Calculations on Au2BiGa2 (#139) with r2SCAN meta-GGA yield a plasma frequency of 7.19 eV, a rms Fermi velocity of 10.1 ×10⁵ m/s, a resistivity times mean free path of 10.7 ×10⁻¹⁶ Ω m², a lowest plasma frequency of 5.97 eV, a highest plasma frequency of 7.73 eV and a resistivity times mean free path along best axis of 9.54 ×10⁻¹⁶ Ω m².

Calculations on MoSi3V12 (#47) with r2SCAN meta-GGA yield a plasma frequency of 2.02 eV, a rms Fermi velocity of 1.53 ×10⁵ m/s, a resistivity times mean free path of 19.9 ×10⁻¹⁶ Ω m², a lowest plasma frequency of 1.97 eV, a highest plasma frequency of 2.08 eV and a resistivity times mean free path along best axis of 18.7 ×10⁻¹⁶ Ω m².

With r2SCAN meta-GGA, we obtain for IrLaSn (#189) a plasma frequency of 2.67 eV, a rms Fermi velocity of 2.97 ×10⁵ m/s, a resistivity times mean free path of 23.5 ×10⁻¹⁶ Ω m², a lowest plasma frequency of 2.57 eV, a highest plasma frequency of 2.86 eV and a resistivity times mean free path along best axis of 19.5 ×10⁻¹⁶ Ω m².

Calculations on Sc4SiTe3 (P2/c) with r2SCAN meta-GGA yield a plasma frequency of 2.72 eV, a rms Fermi velocity of 3.86 ×10⁵ m/s, a resistivity times mean free path of 27.3 ×10⁻¹⁶ Ω m², a lowest plasma frequency of 2.15 eV, a highest plasma frequency of 3.44 eV and a resistivity times mean free path along best axis of 18.1 ×10⁻¹⁶ Ω m².

With r2SCAN meta-GGA, we obtain for Al9Ni3Sr2 (#15) a plasma frequency of 2.96 eV, a rms Fermi velocity of 5.31 ×10⁵ m/s, a resistivity times mean free path of 31.5 ×10⁻¹⁶ Ω m², a lowest plasma frequency of 1.92 eV, a highest plasma frequency of 3.36 eV and a resistivity times mean free path along best axis of 24.9 ×10⁻¹⁶ Ω m².

Calculations on NiSi3Y2 (#69) with r2SCAN meta-GGA yield a plasma frequency of 3.39 eV, a rms Fermi velocity of 4.37 ×10⁵ m/s, a resistivity times mean free path of 19.4 ×10⁻¹⁶ Ω m², a lowest plasma frequency of 3.20 eV, a highest plasma frequency of 3.65 eV and a resistivity times mean free path along best axis of 16.6 ×10⁻¹⁶ Ω m².

Calculations on AsCTiV (#186) with r2SCAN meta-GGA yield a plasma frequency of 2.42 eV, a rms Fermi velocity of 3.73 ×10⁵ m/s, a resistivity times mean free path of 33.9 ×10⁻¹⁶ Ω m², a lowest plasma frequency of 2.32 eV, a highest plasma frequency of 2.61 eV and a resistivity times mean free path along best axis of 33.9 ×10⁻¹⁶ Ω m².

Calculations on AlNb6Sn (#38) with r2SCAN meta-GGA yield a plasma frequency of 2.84 eV, a rms Fermi velocity of 3.32 ×10⁵ m/s, a resistivity times mean free path of 21.9 ×10⁻¹⁶ Ω m², a lowest plasma frequency of 2.25 eV, a highest plasma frequency of 3.37 eV and a resistivity times mean free path along best axis of 16.0 ×10⁻¹⁶ Ω m².

Calculations on Ti3Ga7 (C2/m) with r2SCAN meta-GGA yield a plasma frequency of 3.75 eV, a rms Fermi velocity of 4.29 ×10⁵ m/s, a resistivity times mean free path of 16.2 ×10⁻¹⁶ Ω m², a lowest plasma frequency of 3.45 eV, a highest plasma frequency of 3.93 eV and a resistivity times mean free path along best axis of 14.1 ×10⁻¹⁶ Ω m².

With r2SCAN meta-GGA, we obtain for Ga8Pt6Zn (#148) a plasma frequency of 5.25 eV, a rms Fermi velocity of 8.87 ×10⁵ m/s, a resistivity times mean free path of 16.8 ×10⁻¹⁶ Ω m², a lowest plasma frequency of 4.40 eV, a highest plasma frequency of 5.63 eV and a resistivity times mean free path along best axis of 15.1 ×10⁻¹⁶ Ω m².

With r2SCAN meta-GGA, we obtain for La2PdRh3Sn2 (#156) a plasma frequency of 4.18 eV, a rms Fermi velocity of 5.23 ×10⁵ m/s, a resistivity times mean free path of 15.6 ×10⁻¹⁶ Ω m², a lowest plasma frequency of 3.17 eV, a highest plasma frequency of 4.61 eV and a resistivity times mean free path along best axis of 13.5 ×10⁻¹⁶ Ω m².

With r2SCAN+rVV10, we obtain for NaSe6U2 (#71) a plasma frequency of 3.61 eV, a rms Fermi velocity of 10.4 ×10⁵ m/s, a resistivity times mean free path of 39.9 ×10⁻¹⁶ Ω m², a lowest plasma frequency of 0.07 eV, a highest plasma frequency of 6.25 eV and a resistivity times mean free path along best axis of 13.3 ×10⁻¹⁶ Ω m².